DFT results

Task: estimate the r2SCAN+U result for cubic LiIn2CrF6 (Fm-3m).
Answer: calculated band gap 2.32 eV

Task: estimate the r2SCAN meta-GGA result for monoclinic Sc8PtZn2 (C2/m).
Answer: bulk modulus 73 GPa

Q: What does r2SCAN+U shifted to the HSE06 gap give for monoclinic Na3Cr2MoO6 (C2/m)?
A: The refractive index at 589 nm (perpendicular to the ab plane) is 1.94, the refractive index at 589 nm (along b) is 2.14 and the refractive index at 589 nm (along a) is 2.14.

Q: What does r2SCAN+rVV10 give for rhombohedral Sn3Sb2Te6 (R-3m)?
A: The shear modulus is 24 GPa and the Young's modulus is 60 GPa.